Calculated properties

Formula; Space group; Theory; Result
Bi2CrSbS6; Pmn21; r2SCAN+rVV10; "unit cell volume 471.6 Å³; number of formula units Z 2"
Mn2TlAsTe; P4/mmm; r2SCAN meta-GGA; unit cell volume (Z = 2) 261.8 Å³
AcBiTe; P4/nmm; r2SCAN+D4; "unit cell volume (Z = 2) 210.4 Å³; volume per atom 35.06 Å³"
La3Pd2Sn2; Pbcm; r2SCAN meta-GGA; "unit cell volume 743.7 Å³; number of atoms in the cell 28; volume per atom 26.56 Å³"
BaSrAs2; P-6m2; DFT-LDA; "unit cell volume 126.8 Å³; number of atoms in the cell 4"
HoYO2Br2; P4/n; r2SCAN+rVV10; "unit cell volume 1301 Å³; number of atoms in the cell 60"
Hg8S6TeSe; Pm; MACE-MPA-0 (machine-learned potential); "unit cell volume 460.5 Å³; number of formula units Z 1"
FePt5; Cmmm; r2SCAN+rVV10; unit cell volume (Z = 2) 176.6 Å³